[PBEsol, with the gap widened to HSE06's] CdZnSe2 [P-4m2]: high-frequency dielectric constant with the band gap corrected to the HSE06 value = 6.2, total (electronic + ionic) dielectric constant with the gap shifted to that of HSE06 = 9.9